Calculated properties

[DFT (r2SCAN)] MgScY2N (P4/mmm): CIELAB lightness = 73, a* value = 0.00, CIE 1976 b* coordinate = 0.00, C*ab = 0.00